Simulation summary

We ran r2SCAN meta-GGA on Hf4FeCuP2 [Pm, #6] and found that its sizes of spin moments (with spin-orbit coupling, Fe) is 1.71 μB.
When Ti6Fe5Pt [Cmmm, #65] is calculated with r2SCAN meta-GGA, the plasma frequency is 4.37 eV, the rms Fermi velocity is 3.95 ×10⁵ m/s, the resistivity times mean free path is 12.0 ×10⁻¹⁶ Ω m², the lowest plasma frequency is 4.27 eV, the highest plasma frequency is 4.48 eV and the resistivity times mean free path along best axis is 11.4 ×10⁻¹⁶ Ω m².
When Nb10Pb7 [P-31m, #162] is calculated with TM, the volume is 20.7 Å³/atom.
We ran r2SCAN+rVV10 on Ba2BiAlS5(010) surface [Pnma, #62] (outermost layer Ba, subsurface S, from the bulk band edges) and found that its surface ionization energy is 4.17 eV.
We ran HSE06 hybrid DFT on the (10-10) surface of α-quartz SiO2 [P3221] (ending in Si over O, from the bulk band edges) and found that its surface ionization energy is 11.04 eV. Measurements on SiO2 (amorphous) find a surface ionisation energy of 9.4 eV.
We ran r2SCAN meta-GGA on CaAg10Zn2 [Fmmm, #69] and found that its elastic constant (C44) is 39.6 GPa, its elastic constant (C55) is 19.1 GPa and its elastic constant (C66) is 19.1 GPa.
When CaGa2SiP4 [I-42m, #121] is calculated with GGA-PBEsol, the bulk modulus is 68 GPa.
When Na2Sr6Rh [Fm-3m, #225] is calculated with r2SCAN meta-GGA, the permittivity at 633 nm (ε1) is -5.8 and the permittivity at 633 nm (ε2) is 4.3.
When RbCrP2SeS6 [C2] is calculated with r2SCAN+rVV10, the mean electron mass is 4.90 m_e.
We ran r2SCAN meta-GGA on ScIn3 on O-terminated diamond(110) and found that its interface energy is -0.64 J/m².
When Li3MnFe2(BO3)3 [P1, #1] is calculated with r2SCAN+U, the energy above hull is 5 meV/atom and the density is 3.40 g/cm³.
When C17H17N3O2 [P-1, #2] is calculated with r2SCAN+rVV10, the mean Bader basin volume (C) is 10.2 Å³, the mean Bader basin volume (H) is 6.3 Å³, the mean Bader basin volume (O) is 16.2 Å³ and the mean Bader basin volume (N) is 11.3 Å³.